First-principles data

Compound  Space group  Method  Result
Ti3VFe2P3  Amm2, #38  DFT-r2SCAN  formation energy -1.05 eV per atom
WNiB2  Pnma  DFT-r2SCAN  formation energy -0.33 eV per atom
Hg5Sn2F12  P-1, #2  DFT-HSE06  theoretical least direct gap 2.86 eV
C3Sb  P-3m1, #164  DFT-HSE06  theoretical band gap 0.00 eV